La₅Ir₂Au₂ [Cmce], 193Ir Mössbauer parameters; DFT-r2SCAN; isomer shift against Ir metal (Ir) 2.48 mm/s
CsLiZnTe₂ [I-4m2]; WC; elastic Debye temperature 181.9 K